First-principles data

With r2SCAN+U, we obtain for szomolnokite (FeSO<sub>4</sub>·H<sub>2</sub>O) (at T = 300 K) a cubic forces at classical thermal displacements percent of harmonic of 15.